AM05 gives Zn₂TeSe (No. 115) a volume of the unit cell of 101.4 Å³ and a number of atoms in the cell of 4.
BEEF-vdW gives TiAuAl (No. 187) a cell volume of 50.83 Å³, a number of atoms in the cell of 3 and a volume per atom of 16.94 Å³.
MACE-MPA-0 (machine-learned potential) gives SnSe (No. 139) a conventional cell volume of 240.0 Å³ and a number of formula units Z of 4.
PET-OMAD-S (machine-learned potential) gives KNa₂Au₃Sb₂ (No. 166) a unit cell volume (hexagonal axes) of 613.5 Å³ and a number of atoms in the cell of 24.
PET-OMat-S (machine-learned potential) predicts that CrNi (No. 123) has a cell volume of 22.09 Å³, a number of atoms in the cell of 2 and a volume per atom of 11.05 Å³.
r²SCAN predicts that KNiF₅ (No. 4) has a cell volume of 184.5 Å³ and a number of atoms in the cell of 14.
r²SCAN gives ZrNiSb (No. 62) a unit-cell volume of 213.6 Å³ and a number of formula units Z of 4.
r²SCAN gives Li₂Sc₂NpS₆ (No. 12) a cell volume of 456.7 Å³ and a number of atoms in the cell of 22.
r2SCAN+rVV10 gives NiPdAu2Bi6 (P21/c) a unit cell volume (Z = 2) of 491.6 Å³.
r²SCAN gives SrCaGe (No. 62) a unit cell volume of 408.2 Å³, a number of formula units Z of 4 and a volume per atom of 34.02 Å³.
GGA-PBEsol predicts that GaAl₂N₃ (No. 139) has a unit cell volume of 104.0 Å³ and a number of formula units Z of 2.
r2SCAN+D3(BJ)-ATM predicts that Ba₂SbNbO₆ (No. 12) has a cell volume V of 304.6 Å³ and a number of formula units Z of 2.
r2SCAN+rVV10 predicts that Ba2InO3I (P4/nmm) has a cell volume V (Z = 2) of 304.1 Å³ and a volume per atom of 21.72 Å³.
SevenNet-l3i5 (machine-learned potential) gives MnCo₃Te₂Se₂ (No. 35) a unit cell volume (Z = 2) of 310.4 Å³.
r²SCAN gives Pb₂HfZrO₆ (No. 146) a unit cell volume (hexagonal axes) of 432.3 Å³, a number of atoms in the cell of 30 and a volume per atom of 14.41 Å³.
r²SCAN predicts that KRbCrH₅ (No. 47) (remark: not the ground state) has a unit cell volume (8 atoms) of 136.1 Å³.